* rhombohedral Ge<sub>3</sub>C<sub>2</sub> (No. 160): LDA conventional cell volume (hexagonal axes) 433.4 Å³, number of atoms in the cell 30